PET-MAD-S 1.6 (machine-learned potential) predicts that BaMgAg₂In in I-4m2 has a volume of the conventional unit cell of 263.8 Å³, a number of atoms in the cell of 10 and a volume per atom of 26.38 Å³. PET-MAD-S 1.6 (machine-learned potential) predicts that Ag₂S in Pn-3m has a unit cell volume of 159.7 Å³, a number of formula units Z of 2 and a volume per atom of 26.62 Å³. rev-vdW-DF2 predicts that V2Mo2Se3Te5 in P3m1 has a volume of the conventional unit cell of 278.6 Å³ and a number of atoms in the cell of 12. HSE06 gives YbBr₂ in Pnnm (remark: doubtful: two programs disagree under PBEsol) a volume of the conventional unit cell of 195.6 Å³ and a number of formula units Z of 2. r2SCAN+D4 predicts that PtSeS in P6₃mc has a cell volume (Z = 2) of 124.1 Å³. r²SCAN predicts that BaAl2Ge2O8 in P21/c has a conventional cell volume of 794.6 Å³ and a number of atoms in the cell of 52. r²SCAN predicts that Fe₃GaSi₂ in P6/mmm has a cell volume (Z = 1) of 81.00 Å³ and a volume per atom of 13.50 Å³. MACE-MPA-0 (machine-learned potential) predicts that Zr₅TiN₆ in P-6 has a cell volume (12 atoms) of 153.0 Å³. PBE gives Ca₃La₃Sn₂ in Pmmm a unit-cell volume of 266.8 Å³ and a number of atoms in the cell of 8. r2SCAN+rVV10 gives Hf₄S₅ in I4/mmm a cell volume (18 atoms) of 328.3 Å³. SevenNet-l3i5 (machine-learned potential) predicts that ordered CdSnS₁.₅Se₀.₅ in Cm has a unit-cell volume of 377.0 Å³ and a number of atoms in the cell of 16. PBEsol predicts that Sc₂Zn₃Ge in R-3m has a unit cell volume (hexagonal axes) of 294.1 Å³, a number of atoms in the cell of 18 and a volume per atom of 16.34 Å³. PBEsol+D3 predicts that Zn₃Te₂Cl₂ in I2₁3 has a conventional cell volume (Z = 4) of 638.6 Å³ and a volume per atom of 22.81 Å³. PET-OMat-S (machine-learned potential) predicts that half-Heusler ErNiSb in F-43m has a conventional cell volume of 251.0 Å³ and a number of formula units Z of 4. r²SCAN gives wurtzite-derived Zn₃MoN₄ a volume of the conventional unit cell (Z = 2) of 193.6 Å³. SevenNet-l3i5 (machine-learned potential) gives GaScN₂ in P4/mmm a volume of the unit cell of 43.39 Å³ and a number of formula units Z of 1.